DFT results

1. Ti5Al (space group P-62m, #189): OFR2 cell volume (Z = 1) 99.69 Å³
2. ZrTiMn4 (space group F-43m): r2SCAN (remark: doubtful) cell volume V 335.3 Å³, number of formula units Z 4
3. InI7 (space group P-1, #2): r²SCAN+rVV10 unit-cell volume 657.4 Å³, number of formula units Z 2, volume per atom 41.09 Å³
4. Sc2Co (space group I4/mcm, #140): HSE06 unit cell volume 222.1 Å³, number of formula units Z 4, volume per atom 18.51 Å³
5. LaCoGa5 (space group P4/mmm): r2SCAN volume of the conventional unit cell (Z = 1) 129.3 Å³
6. LaNiGe2Sn (space group I4mm, #107): r2SCAN unit-cell volume (10 atoms) 205.9 Å³
7. Si3PH6 (space group I2_13, #199): r2SCAN unit cell volume (Z = 8) 3614 Å³, volume per atom 45.17 Å³
8. RbPtF6 (space group R-3m, #166): optPBE-vdW unit cell volume (hexagonal axes) 397.1 Å³, number of formula units Z 3
9. antiperovskite Sc3BPb: PBEsol cell volume 98.98 Å³, number of atoms in the cell 5, volume per atom 19.80 Å³
10. Ga4PAs3 (space group R3m, #160): SevenNet-l3i5 (machine-learned potential) cell volume (hexagonal axes) 550.6 Å³, number of formula units Z 3
11. ordered W1.5Mo0.5Cr (space group P4/mmm, #123): r2SCAN conventional cell volume 86.34 Å³, number of atoms in the cell 6, volume per atom 14.39 Å³
12. BaSn2Br6 (space group P-31m): r2SCAN unit-cell volume 349.7 Å³, number of atoms in the cell 9, volume per atom 38.86 Å³
13. Ti2V4O13 (space group C2/m, #12): r2SCAN cell volume V 445.4 Å³, number of formula units Z 2
14. ReB4 (space group P6_3/mmc, #194): vdW-DF3-opt2 volume of the conventional unit cell (Z = 2) 80.20 Å³
15. Mg2CdSc6In3 (space group C2/m, #12): r²SCAN-L unit cell volume 533.2 Å³, number of atoms in the cell 24
16. GeSn3 (space group Cmme, #67): HISS unit cell volume 529.1 Å³, number of formula units Z 4